{"compound": "Li2CdSnS4", "space_group": "Pmn21", "method": "DFT-r2SCAN", "ratio of bulk to shear moduli (K/G)": 2.42, "longitudinal speed of sound [km s⁻¹]": 4.25, "speed of sound (transverse waves) [km s⁻¹]": 2.19, "average speed of sound [km s⁻¹]": 2.46, "θ_D [K]": 258, "κ_min [W/(m K)]": 0.60}
{"compound": "SrMnZnP", "space_group": "No. 129", "method": "r2SCAN+rVV10", "remark": "metallic, and in good metals electrons carry most of the heat", "ratio of bulk to shear moduli (K/G)": 2.67, "longitudinal speed of sound [km s⁻¹]": 3.95, "speed of sound (transverse waves) [km s⁻¹]": 1.97, "average speed of sound [km s⁻¹]": 2.21, "θ_D [K]": 236, "κ_min [W/(m K)]": 0.56}
{"compound": "FeIr3", "space_group": "No. 65", "method": "DFT-r2SCAN", "remark": "metallic, and in good metals electrons carry most of the heat", "ratio of bulk to shear moduli (K/G)": 1.83, "longitudinal speed of sound [km s⁻¹]": 5.34, "speed of sound (transverse waves) [km s⁻¹]": 3.00, "average speed of sound [km s⁻¹]": 3.34, "θ_D [K]": 414, "κ_min [W/(m K)]": 1.1}
{"compound": "Zr2N", "space_group": "No. 164", "method": "DFT-r2SCAN", "remark": "metallic, and in good metals electrons carry most of the heat", "ratio of bulk to shear moduli (K/G)": 2.20, "longitudinal speed of sound [km s⁻¹]": 6.20, "speed of sound (transverse waves) [km s⁻¹]": 3.30, "average speed of sound [km s⁻¹]": 3.69, "θ_D [K]": 433, "κ_min [W/(m K)]": 1.1}
{"compound": "YScCu4", "space_group": "No. 71", "method": "DFT-r2SCAN", "remark": "metallic, and in good metals electrons carry most of the heat", "ratio of bulk to shear moduli (K/G)": 4.28, "longitudinal speed of sound [km s⁻¹]": 4.39, "speed of sound (transverse waves) [km s⁻¹]": 1.85, "average speed of sound [km s⁻¹]": 2.09, "θ_D [K]": 243, "κ_min [W/(m K)]": 0.68}
{"compound": "Mn2Al9", "space_group": "No. 14", "method": "DFT-r2SCAN", "remark": "metallic, and in good metals electrons carry most of the heat", "ratio of bulk to shear moduli (K/G)": 1.64, "longitudinal speed of sound [km s⁻¹]": 6.28, "speed of sound (transverse waves) [km s⁻¹]": 3.64, "average speed of sound [km s⁻¹]": 4.04, "θ_D [K]": 483, "κ_min [W/(m K)]": 1.2}
{"compound": "TiFeIn5", "space_group": "No. 123", "method": "DFT-r2SCAN", "remark": "metallic, and in good metals electrons carry most of the heat", "ratio of bulk to shear moduli (K/G)": 2.24, "longitudinal speed of sound [km s⁻¹]": 3.81, "speed of sound (transverse waves) [km s⁻¹]": 2.01, "average speed of sound [km s⁻¹]": 2.25, "θ_D [K]": 244, "κ_min [W/(m K)]": 0.58}
{"compound": "Sr6Ag2Al", "space_group": "Fmmm", "method": "DFT-r2SCAN", "remark": "metallic, and in good metals electrons carry most of the heat", "ratio of bulk to shear moduli (K/G)": 1.54, "longitudinal speed of sound [km s⁻¹]": 3.21, "speed of sound (transverse waves) [km s⁻¹]": 1.89, "average speed of sound [km s⁻¹]": 2.10, "θ_D [K]": 185, "κ_min [W/(m K)]": 0.34}
{"compound": "VRh4Ga3", "space_group": "No. 123", "method": "DFT-r2SCAN", "remark": "metallic, and in good metals electrons carry most of the heat", "ratio of bulk to shear moduli (K/G)": 2.71, "longitudinal speed of sound [km s⁻¹]": 5.54, "speed of sound (transverse waves) [km s⁻¹]": 2.75, "average speed of sound [km s⁻¹]": 3.09, "θ_D [K]": 385, "κ_min [W/(m K)]": 1.1}
{"compound": "BaNi4In6", "space_group": "I-42m", "method": "DFT-r2SCAN", "remark": "metallic, and in good metals electrons carry most of the heat", "ratio of bulk to shear moduli (K/G)": 1.73, "longitudinal speed of sound [km s⁻¹]": 4.28, "speed of sound (transverse waves) [km s⁻¹]": 2.45, "average speed of sound [km s⁻¹]": 2.72, "θ_D [K]": 297, "κ_min [W/(m K)]": 0.69}
{"compound": "LaAl3Ge2", "space_group": "No. 194", "method": "DFT-r2SCAN", "remark": "metallic, and in good metals electrons carry most of the heat", "ratio of bulk to shear moduli (K/G)": 2.23, "longitudinal speed of sound [km s⁻¹]": 4.83, "speed of sound (transverse waves) [km s⁻¹]": 2.56, "average speed of sound [km s⁻¹]": 2.86, "θ_D [K]": 314, "κ_min [W/(m K)]": 0.75}
{"compound": "Mo3AlB4", "space_group": "Pmmm", "method": "DFT-r2SCAN", "remark": "metallic, and in good metals electrons carry most of the heat", "ratio of bulk to shear moduli (K/G)": 1.64, "longitudinal speed of sound [km s⁻¹]": 8.23, "speed of sound (transverse waves) [km s⁻¹]": 4.77, "average speed of sound [km s⁻¹]": 5.29, "θ_D [K]": 728, "κ_min [W/(m K)]": 2.1}
{"compound": "SrBPO5", "space_group": "No. 152", "method": "DFT-r2SCAN", "ratio of bulk to shear moduli (K/G)": 1.64, "longitudinal speed of sound [km s⁻¹]": 6.89, "speed of sound (transverse waves) [km s⁻¹]": 4.00, "average speed of sound [km s⁻¹]": 4.44, "θ_D [K]": 584, "κ_min [W/(m K)]": 1.6}
{"compound": "YOBr", "space_group": "No. 129", "method": "r2SCAN+rVV10", "ratio of bulk to shear moduli (K/G)": 1.37, "longitudinal speed of sound [km s⁻¹]": 3.98, "speed of sound (transverse waves) [km s⁻¹]": 2.42, "average speed of sound [km s⁻¹]": 2.68, "θ_D [K]": 293, "κ_min [W/(m K)]": 0.66}
{"compound": "CdBeO2", "space_group": "No. 33", "method": "DFT-r2SCAN", "ratio of bulk to shear moduli (K/G)": 2.50, "longitudinal speed of sound [km s⁻¹]": 6.26, "speed of sound (transverse waves) [km s⁻¹]": 3.20, "average speed of sound [km s⁻¹]": 3.58, "θ_D [K]": 487, "κ_min [W/(m K)]": 1.5}
{"compound": "Ca2MgZn4Al3", "space_group": "No. 115", "method": "DFT-r2SCAN", "remark": "metallic, and in good metals electrons carry most of the heat", "ratio of bulk to shear moduli (K/G)": 2.23, "longitudinal speed of sound [km s⁻¹]": 5.00, "speed of sound (transverse waves) [km s⁻¹]": 2.65, "average speed of sound [km s⁻¹]": 2.96, "θ_D [K]": 324, "κ_min [W/(m K)]": 0.78}